crystal; space group; theory; computed least direct gap [eV]; computed band gap with spin-orbit coupling [eV]
C18H42N4O4; P-1; HSE; 7.16; 7.14